DFT results

Q: What does PET-OMat-S (machine-learned potential) give for hexagonal SrLa2Ni3Ag3 in No. 189?
A: The unit cell volume (Z = 1) is 204.2 Å³.

Task: estimate the PBE result for tetragonal Co2NiPtCu4 in No. 99.
Answer: volume of the conventional unit cell (Z = 1) 97.51 Å³ and volume per atom 12.19 Å³

Q: What does r2SCAN give for trigonal Cu2ClBr in No. 156?
A: The cell volume V is 84.49 Å³ and the number of formula units Z is 1.

Q: What does r²SCAN+U give for rhombohedral Sr2FeRhO6 in No. 148?
A: The unit cell volume (hexagonal axes) is 361.5 Å³, the number of formula units Z is 3 and the volume per atom is 12.05 Å³.

Q: What does MACE-MPA-0 (machine-learned potential) give for monoclinic Na4LiSbO5 in No. 8?
A: The conventional cell volume is 291.0 Å³, the number of atoms in the cell is 22 and the volume per atom is 13.23 Å³.

Task: estimate the GFN1-xTB (tight binding) result for InB5P6 in Amm2.
Answer: volume of the unit cell 421.2 Å³ and number of atoms in the cell 24

Q: What does PBEsol give for trigonal CdZnSSe in No. 156?
A: The conventional cell volume is 93.48 Å³, the number of formula units Z is 1 and the volume per atom is 23.37 Å³.

Task: estimate the MACE-MPA-0 (machine-learned potential) result for CuIn2Te4 in P-42m (remark: doubtful: it relaxed to a cell whose proportions differ from the given one's by over 8%).
Answer: unit cell volume 237.0 Å³ and number of formula units Z 1

Q: What does rev-vdW-DF2 give for AgNCO in P21/m?
A: The unit cell volume (Z = 2) is 119.6 Å³.

Q: What does r2SCAN give for CuPt-ordered Ga0.5Al0.5As in No. 160?
A: The volume of the unit cell (hexagonal axes, 12 atoms) is 275.1 Å³.

Task: estimate the r2SCAN result for rhombohedral BaHf(BO3)2 in No. 148.
Answer: volume of the unit cell (hexagonal axes, 30 atoms) 390.6 Å³

Q: What does PBEsol give for orthorhombic NbO2 in No. 61?
A: The cell volume is 254.4 Å³ and the number of atoms in the cell is 24.